Calculated properties

Calculations on monoclinic Cu3SiO5 (#12) (temperature: 300) with Boltzmann equation in r2SCAN+U (remark: without scattering by spins) yield an isotropically averaged lattice contribution to the thermal conductivity at 300 K (DFT+U, r2SCAN functional) of 4.35 W m-1 K-1, a lowest directional κL at 300 K (r2SCAN+U, phonon BTE) of 2.57 W m-1 K-1 and a r2SCAN+U Boltzmann-transport phonon thermal conductivity anisotropy factor (highest/lowest direction) at T = 300 K of 2.76.

Calculations on orthorhombic PtTiO4 (#65) (temperature: 300) with Boltzmann equation in r2SCAN+U yield an isotropically averaged lattice contribution to the thermal conductivity at 300 K (DFT+U, r2SCAN functional) of 28.7 W m-1 K-1, a lowest directional κL at 300 K (r2SCAN+U, phonon BTE) of 18.57 W m-1 K-1, a r2SCAN+U Boltzmann-transport phonon thermal conductivity anisotropy factor (highest/lowest direction) at T = 300 K of 2.61, an average frequency-normalised phonon broadening at 300 K from r2SCAN+U Boltzmann transport calculations of 1.83 % and a relative contribution of phonon coherences to the lattice thermal conductivity at 300 K (BTE, r2SCAN+U) of 1.34 %.

Calculations on hexagonal vanadium monoxide (VO) (#194) (temperature: 300) with Boltzmann equation in r2SCAN+U (remark: without scattering by spins) yield an isotropically averaged lattice contribution to the thermal conductivity at 300 K (DFT+U, r2SCAN functional) of 57.0 W m-1 K-1, a lowest directional κL at 300 K (r2SCAN+U, phonon BTE) of 55.70 W m-1 K-1 and a r2SCAN+U Boltzmann-transport phonon thermal conductivity anisotropy factor (highest/lowest direction) at T = 300 K of 1.09.